Task: estimate the strained cells' levels (r²SCAN, without spin-orbit coupling) result for AIS (No. 115) (temperature: 600, bands: hse06, carriers: holes, doping: 19).
Answer: holes' deformation potential 2.8 eV

Q: What does strained cells' levels (r²SCAN, without spin-orbit coupling) give for AgZn2GaS4 (No. 121)?
A: The holes' deformation potential is 1.9 eV.